[r2SCAN+U shifted to the HSE06 gap] NiAl2GeO6 in No. 146: refractive index at long wavelengths = 1.85, electronic permittivity = 3.42, refractive index at 589 nm = 1.87, birefringence at long wavelengths = 0.014, birefringence at 589 nm = 0.014, Abbe number = 56
[r2SCAN+rVV10 shifted to the HSE06 gap] Sc3SeBr7 in No. 156: refractive index at long wavelengths = 2.10, electronic permittivity = 4.42, refractive index at 589 nm = 2.20, birefringence at long wavelengths = 0.087, birefringence at 589 nm = 0.111, Abbe number = 14
[r2SCAN shifted to the HSE06 gap] Sc6WO12 in No. 148: refractive index at long wavelengths = 2.12, electronic permittivity = 4.51, refractive index at 589 nm = 2.18, birefringence at long wavelengths = 0.037, birefringence at 589 nm = 0.038, Abbe number = 29
[r2SCAN+U shifted to the HSE06 gap] CaZnMnF6 in No. 163: refractive index at long wavelengths = 1.49, electronic permittivity = 2.21, refractive index at 589 nm = 1.50, birefringence at long wavelengths = 0.026, birefringence at 589 nm = 0.027, Abbe number = 78
[r2SCAN+rVV10 shifted to the HSE06 gap] TlCeS2Cl in No. 11: refractive index at long wavelengths = 2.50, electronic permittivity = 6.23, refractive index at 589 nm = 3.02, birefringence at long wavelengths = 0.278, birefringence at 589 nm = 0.527, onset of direct absorption at 1 per μm = 2.08 eV
[r2SCAN shifted to the HSE06 gap] Rb3TaH8 in No. 15: refractive index at long wavelengths = 1.73, electronic permittivity = 2.98, refractive index at 589 nm = 1.76, birefringence at long wavelengths = 0.004, birefringence at 589 nm = 0.009, Abbe number = 27
[r2SCAN+U+rVV10 shifted to the HSE06 gap] CsMnCl4 in No. 12: refractive index at long wavelengths = 1.85, electronic permittivity = 3.41, refractive index at 589 nm = 2.03, birefringence at long wavelengths = 0.273, birefringence at 589 nm = 0.530, onset of direct absorption at 1 per μm = 2.30 eV
[r2SCAN shifted to the HSE06 gap] SrOsTeO6 in No. 149: refractive index at long wavelengths = 4.00, electronic permittivity = 16.0, refractive index at 589 nm = 2.22, birefringence at long wavelengths = 2.626, birefringence at 589 nm = 0.198, onset of direct absorption at 1 per μm = 0.41 eV
[r2SCAN+rVV10 shifted to the HSE06 gap] K2CdUS4 in P2/m: refractive index at long wavelengths = 2.16, electronic permittivity = 4.66, refractive index at 589 nm = 2.26, birefringence at long wavelengths = 0.191, birefringence at 589 nm = 0.276, onset of direct absorption at 1 per μm = 2.86 eV
[r2SCAN+U+rVV10 shifted to the HSE06 gap] RbTl2WCl8 in P2/m: refractive index at long wavelengths = 2.24, electronic permittivity = 5.03, refractive index at 589 nm = 1.90, birefringence at long wavelengths = 0.479, birefringence at 589 nm = 0.304, onset of direct absorption at 1 per μm = 1.33 eV
[r2SCAN shifted to the HSE06 gap] SrV2O6 in Pnma: refractive index at long wavelengths = 2.15, electronic permittivity = 4.61, refractive index at 589 nm = 2.22, birefringence at long wavelengths = 0.119, birefringence at 589 nm = 0.115, Abbe number = 22
[r2SCAN shifted to the HSE06 gap + spin-orbit coupling] ReAlSi in No. 129: refractive index at long wavelengths = 3.98, electronic permittivity = 15.8, refractive index at 589 nm = 4.40, birefringence at long wavelengths = 0.227, birefringence at 589 nm = 0.481, onset of direct absorption at 1 per μm = 1.43 eV
[r2SCAN+rVV10 shifted to the HSE06 gap] AlSeCl in No. 12: refractive index at long wavelengths = 1.99, electronic permittivity = 3.98, refractive index at 589 nm = 2.05, birefringence at long wavelengths = 0.085, birefringence at 589 nm = 0.103, Abbe number = 26
[r2SCAN+rVV10 shifted to the HSE06 gap] Rb3AlAs2 in Ibam: refractive index at long wavelengths = 2.51, electronic permittivity = 6.29, refractive index at 589 nm = 2.91, birefringence at long wavelengths = 0.114, birefringence at 589 nm = 0.174, onset of direct absorption at 1 per μm = 1.53 eV
[r2SCAN+U shifted to the HSE06 gap] Ba4YMo3O12 in No. 71: refractive index at long wavelengths = 2.48, electronic permittivity = 6.17, refractive index at 589 nm = 2.79, birefringence at long wavelengths = 0.132, birefringence at 589 nm = 1.470, onset of direct absorption at 1 per μm = 1.23 eV
[r2SCAN shifted to the HSE06 gap] ZnSnGe2O6 in No. 15: refractive index at long wavelengths = 1.90, electronic permittivity = 3.62, refractive index at 589 nm = 1.96, birefringence at long wavelengths = 0.090, birefringence at 589 nm = 0.097, Abbe number = 18